DFT results

With r2SCAN, we obtain for TiTaV2Ge2 (P4mm) an E_f of -0.5 eV/atom.